{"formula": "In2O", "sg": "Pn-3m", "xc": "r2SCAN meta-GGA", "volume of the unit cell (Z = 2) [Å³]": 126.9, "volume per atom [Å³]": 21.15}
{"formula": "sodium bismuth titanate", "sg": "#146", "xc": "r2SCAN meta-GGA", "unit cell volume (hexagonal axes) [Å³]": 352.5, "number of formula units Z": 3}
{"formula": "V2AuCu", "sg": "P4mm", "xc": "PET-MAD-S 1.6 (machine-learned potential)", "cell volume (Z = 1) [Å³]": 55.66}
{"formula": "Cd2Mg2Te5Zn", "sg": "#119", "xc": "DFT (PBEsol)", "unit cell volume [Å³]": 651.4, "number of formula units Z": 2, "volume per atom [Å³]": 32.57}
{"formula": "Sn2Te6Zr", "sg": "#162", "xc": "rVV10", "unit cell volume [Å³]": 298.0, "number of atoms in the cell": 9}
{"formula": "Al2Ge2SSe3", "sg": "#42", "xc": "OFR2", "conventional cell volume [Å³]": 706.6, "number of formula units Z": 4}
{"formula": "SiSe2", "sg": "P6222", "xc": "DFT-LDA", "unit cell volume (9 atoms) [Å³]": 273.9}
{"formula": "GaIn6Sb7", "sg": "#146", "xc": "DFT-LDA", "volume of the conventional unit cell (hexagonal axes) [Å³]": 1377, "number of atoms in the cell": 42, "volume per atom [Å³]": 32.79}
{"formula": "O6Pd2Ti", "sg": "#136", "xc": "r2SCAN meta-GGA", "volume of the conventional unit cell (Z = 2) [Å³]": 190.1, "volume per atom [Å³]": 10.56}
{"formula": "AlMgZn", "sg": "#74", "xc": "AM05", "cell volume (Z = 4) [Å³]": 207.6}
{"formula": "Cs2YAgBr6", "sg": "Fm-3m", "xc": "MACE-MPA-0 (machine-learned potential)", "volume of the conventional unit cell [Å³]": 1490, "number of formula units Z": 4}
{"formula": "InPo", "sg": "Pm-3m", "xc": "r2SCAN+rVV10", "unit cell volume [Å³]": 60.78, "number of formula units Z": 1}
{"formula": "Fe5Ni7", "sg": "#65", "xc": "MACE-MPA-0 (machine-learned potential)", "volume of the conventional unit cell (Z = 2) [Å³]": 273.5}
{"formula": "AuCuIn2Ni2", "sg": "#187", "xc": "DFT-LDA", "unit-cell volume (Z = 1) [Å³]": 89.36}
{"formula": "BiGe2SbSe5", "sg": "#160", "xc": "rVV10", "conventional cell volume (hexagonal axes) [Å³]": 743.9, "number of atoms in the cell": 27}
{"formula": "wurtzite indium phosphide", "xc": "GFN1-xTB (tight binding)", "volume of the unit cell (Z = 2) [Å³]": 106.8}